formula & space group & functional & result \\
\hline
InTe & P6₃/mmc & r2SCAN meta-GGA & unit-cell volume (8 atoms) 300.6 Å³ \\
LaTiAl₄ & P6/mmm & PET-MAD-S 1.6 (machine-learned potential) & unit-cell volume 122.3 Å³; number of formula units Z 1; volume per atom 20.38 Å³ \\
Ga₂Cd₃SnO₈ & Cm & DFT (PBEsol) & unit-cell volume 356.2 Å³; number of formula units Z 2 \\
C₁₁H₁₆Cl₂CuN₄ & P-1 & r2SCAN+rVV10 & unit-cell volume (Z = 2) 635.8 Å³ \\